compound; theory; remark; result
β-Ga2O3/β-Al1.25In0.25Ga0.5O3 on β-Ga2O3(−201); a dielectric-dependent hybrid + SOC; this method failed a lab check: barrier for holes; hole barrier from the first layer into the second 0.130 eV
PbHfxTi1−xO3 (x = 0.75)/KNbO3 heterojunction on a (001) PbHf0.75Ti0.25O3 substrate; a dielectric-dependent hybrid + SOC; -; "hole barrier from the first layer into the second 0.694 eV; calculated first layer's gap 3.37 eV; calculated second layer's gap 2.76 eV"
BaHfxGe1−xO3 (x = 0.75)/PbHfO3 heterojunction on a (001) PbHfO3 substrate; a dielectric-dependent hybrid + SOC; -; "hole barrier from the first layer into the second -1.088 eV; calculated first layer's gap 5.854 eV; calculated second layer's gap 3.484 eV"
β-Al1.5In0.25Ga0.25O3/β-Al0.5Ga1.5O3 on β-Al0.5Ga1.5O3(−201); a dielectric-dependent hybrid + SOC; this method failed a lab check: barrier for holes; hole barrier from the first layer into the second -0.112 eV
InP/CdxMg1−xSe (x = 0.1875) heterojunction on a (110) InP substrate; HSE06 + SOC; -; "hole barrier from the first layer into the second 1.10 eV; calculated first layer's gap 1.38 eV; calculated second layer's gap 3.02 eV"
β-(AlxGa1−x)2O3 (x = 0.25)/β-(AlxGa1−x)2O3 (x = 0.75) heterojunction on a (010) β-Al1.5Ga0.5O3 substrate; a dielectric-dependent hybrid + SOC; this method failed a lab check: barrier for holes; hole barrier from the first layer into the second 0.240 eV
In0.3125Ga0.6875As0.25P0.75/InxGa1−xP (x = 0.3125) heterojunction on a (110) GaAs0.25P0.75 substrate; HSE06 + SOC; -; "hole barrier from the first layer into the second 0.228 eV; calculated first layer's gap 1.612 eV; calculated second layer's gap 1.898 eV"
AlxGa1−xN (x = 0.25)/GaN heterojunction on a (10−10) ZnO substrate; HSE06 + SOC; this method failed a lab check: barrier for holes; hole barrier from the first layer into the second -0.150 eV
AlxGa1−xN (x = 0.625)/GaN heterojunction on a (0001) AlN substrate; HSE06 + SOC; this method failed a lab check: barrier for holes; hole barrier from the first layer into the second -0.599 eV
β-Al1.25In0.5Ga0.25O3/β-Al1.25Ga0.75O3 on β-Ga2O3(010); a dielectric-dependent hybrid + SOC; this method failed a lab check: barrier for holes; hole barrier from the first layer into the second -0.088 eV
ZnSe/GaAs0.9375Sb0.0625 on GaAs(110); HSE06 + SOC; -; "hole barrier from the first layer into the second -1.075 eV; calculated first layer's gap 2.318 eV; calculated second layer's gap 1.146 eV"
Cd0.75Mg0.25Se/In0.8125Al0.1875As on InAs(110); HSE06 + SOC; -; "hole barrier from the first layer into the second -0.982 eV; calculated first layer's gap 1.837 eV; calculated second layer's gap 0.537 eV"
Zn0.875Mg0.125S0.4375Se0.5625/Ge heterojunction on a (110) GaAs substrate; HSE06 + SOC; -; "hole barrier from the first layer into the second -1.810 eV; calculated first layer's gap 2.596 eV; calculated second layer's gap 0.711 eV"
MgSe/In0.9375Al0.0625As0.6875P0.3125 heterojunction on a (110) MgSe substrate; HSE06 + SOC; -; "hole barrier from the first layer into the second -1.763 eV; calculated first layer's gap 3.523 eV; calculated second layer's gap 0.780 eV"
BaTiO3/KTaO3 on LaScO3(001); a dielectric-dependent hybrid + SOC; -; "hole barrier from the first layer into the second 0.289 eV; calculated first layer's gap 3.10 eV; calculated second layer's gap 3.65 eV"
KTaO3/KTaxNb1−xO3 (x = 0.75) heterojunction on a (001) KTaO3 substrate; a dielectric-dependent hybrid + SOC; -; "hole barrier from the first layer into the second -0.055 eV; calculated first layer's gap 3.775 eV; calculated second layer's gap 3.451 eV"
InSb/MgSe1−xTex (x = 0.9375) heterojunction on a (110) InSb substrate; HSE06 + SOC; -; "hole barrier from the first layer into the second 1.501 eV; calculated first layer's gap 0.077 eV; calculated second layer's gap 2.753 eV"
InxAl1−xAs (x = 0.3125)/CdxMg1−xSe (x = 0.125) heterojunction on a (110) InP substrate; HSE06 + SOC; -; "hole barrier from the first layer into the second 1.481 eV; calculated first layer's gap 1.633 eV; calculated second layer's gap 3.155 eV"
Sr0.5Pb0.5Sn0.75Ti0.25O3/PbZrxTi1−xO3 (x = 0.25) heterojunction on a (001) KNbO3 substrate; a dielectric-dependent hybrid + SOC; -; "hole barrier from the first layer into the second -0.284 eV; calculated first layer's gap 3.93 eV; calculated second layer's gap 2.48 eV"
β-Al0.75Ga1.25O3/β-Al0.25Ga1.75O3 on β-Al1.25In0.5Ga0.25O3(010); a dielectric-dependent hybrid + SOC; this method failed a lab check: barrier for holes; hole barrier from the first layer into the second 0.00178 eV
Ge1−xSnx (x = 0.125)/Si0.75Ge0.125Sn0.125 heterojunction on a (001) Si0.59Ge0.41 substrate; HSE06 + SOC; -; "hole barrier from the first layer into the second 0.702 eV; calculated second layer's gap 0.724 eV"
HgxCd1−xS (x = 0.0625)/InP heterojunction on a (110) InP substrate; HSE06 + SOC; -; "hole barrier from the first layer into the second -0.822 eV; calculated first layer's gap 1.957 eV; calculated second layer's gap 1.384 eV"
Sr0.5Ca0.5Zr0.75Ge0.25O3/BaTiO3 heterojunction on a (001) Sr0.5Ca0.5Zr0.75Ge0.25O3 substrate; a dielectric-dependent hybrid + SOC; -; "hole barrier from the first layer into the second -0.654 eV; calculated first layer's gap 6.143 eV; calculated second layer's gap 3.198 eV"
La0.5Y0.5Sc0.75In0.25O3/PbTixGe1−xO3 (x = 0.5) heterojunction on a (001) SrTiO3 substrate; a dielectric-dependent hybrid + SOC; -; "hole barrier from the first layer into the second -0.770 eV; calculated first layer's gap 6.597 eV; calculated second layer's gap 3.288 eV"